Calculated properties

compound & symmetry & method & cell volume (8 atoms) [Å³] \\
\hline
ZrCr3Al2C2 & P3m1 & DFT (PBEsol) & 97.51 \\